Simulation summary

Within r²SCAN, Sn2AgBr5 (space group C2/c, #15) is found to have a unit cell volume (32 atoms) of 984.0 Å³ and a volume per atom of 30.75 Å³. Within r2SCAN-L, PdNb2Si2 (space group Immm, #71) is found to have a unit cell volume (10 atoms) of 153.0 Å³.